Calculated properties

Zr3Te2 [No. 139] / optPBE-vdW / density of states within about 0.2 eV of the Fermi energy: 0.627 states/eV per atom / G_VRH: 28.90 GPa / E_VRH: 70.10 GPa / second-order elastic constant C11: 123.7 GPa / second-order elastic constant C12: 64.19 GPa / second-order elastic constant C13: 12.90 GPa
cubic TaC(100) grown on orthorhombic PtGe2(101) / r2SCAN+rVV10 / W_sep: 1.81 J/m^2 / smallest cross-interface atomic separation: 2.22 Å / work function of the film minus that of the substrate: -0.85 eV
NbCrMnGa [F-43m] / r2SCAN meta-GGA / Nb 4d PDOS per atom integrated over occupied states: 4.4 / occupied Nb 4d band center relative to the Fermi level: -2.53 eV / Cr 3d PDOS per atom integrated over occupied states: 5.1 / occupied Cr 3d band center relative to the Fermi level: -2.20 eV / Mn 3d PDOS per atom integrated over occupied states: 5.9 / occupied Mn 3d band center relative to the Fermi level: -1.69 eV
Ag2(NO3)Br [Pnma] / r2SCAN shifted to the HSE06 gap / direct absorption onset at α = 1 μm⁻¹: 3.58 eV / theoretical offset of the absorption onset above the band gap: 0.46 eV / direct absorption onset at α = 10 μm⁻¹: 3.87 eV / direct-transition absorption coefficient α(589 nm): 0.00 per μm / ideal PCE at 0.5 μm absorber thickness (direct transitions only): 0.9 %
Cs2BeCrSe4 [Fddd] / r2SCAN+SOC / Cr orbital magnetic moment (spin quantization axis along b): -0.003 Bohr magnetons / Cr orbital moment for magnetization along the c axis: -0.005 Bohr magnetons
Ti4TaGe3 [No. 140], (112) surface / r2SCAN meta-GGA / WF: 3.86 eV
SI2O6 [C2/c], C on O's site, site 8f at 0.02 0.36 0.15 / HSE06 hybrid DFT (remark: further charges may be stable) / (0/−1) acceptor level above the valence band: 1.44 eV / (0/−1) acceptor level below the conduction band: 1.64 eV / (−1/−2) double acceptor level above the valence band: 2.03 eV / (−1/−2) double acceptor level below the conduction band: 1.05 eV
Zr2AgZn2 [No. 127] / r2SCAN meta-GGA (remark: metallic, and in good metals electrons carry most of the heat) / bulk modulus divided by modulus of rigidity: 2.21 / P-wave velocity V_P: 4.93 km/s / v_t: 2.62 km/s / average elastic wave velocity v_m: 2.93 km/s / Debye temp.: 331 K / minimum lattice thermal conductivity κ_min: 0.81 W/(m K)
Hf2Zr2C3 [No. 12] / r2SCAN meta-GGA / E_form: -0.95 eV per atom
Sr7Y6F31 [R3] / r2SCAN shifted to the HSE06 gap / direct-transition absorption coefficient α(589 nm): 0.00 per μm
PaCmO4 [No. 166] / r2SCAN meta-GGA / energy above the convex hull: 0.0 meV per atom / E_coh: 7.47 eV per atom / D_calc: 11.01 g cm⁻³ / total magnetic moment: 0.00 μB per formula unit / energy of formation including the spin-orbit interaction: -3.882 eV per atom
EuPd2(SO4)4 [C2/m] / r2SCAN meta-GGA / E_form: -1.44 eV per atom
orthopyroxene MgGeO3, Al_Mg, multiplicity 8, Wyckoff letter c, fractional position 0.15, 0.12, 0.16 / r2SCAN with HSE06 band edges (remark: further charges may be stable) / N_unpaired (q = +1): 0.00 / N_unpaired (q = 0): 1
Li4SmY3Te8 [R-3m] / r2SCAN+rVV10 / NN Li–Te separation: 3.01 Å / NN Y–Te separation: 3.08 Å / NN Sm–Te separation: 3.11 Å
Ga3Al3N4P2 [P-4m2], neutral N-on-P antisite, 48-atom cell / DFT (PBEsol) / theoretical E_LUMO − E_HOMO: 0.000 eV
K2PbUS4 [P2/m] / r2SCAN+rVV10 / theoretical lowest direct bandgap: 0.95 eV